Compound, Symmetry, Functional, "Proportion of states on the magnetic ions at the poorer edge of the DMFT band gap, defined as 0 if the gap is absent or set by a broad band [%]"
NiCu3 intermetallic, Pm-3m, PBEsol+DMFT at 600 K with a fixed double counting, 0.00